Calculated properties

Compound & Space group & Functional & Remark & Energy relative to the composition-weighted average of Mg3Zn2Sn and Cd3Zn2Sn in their P4/mmm forms [meV atom⁻¹] \\
\hline
tetragonal ordered Mg1.5Cd1.5Zn2Sn & I4/mmm, No. 139 & BLYP & doubtful: it includes the strain energy of another functional's geometry & -9.942 \\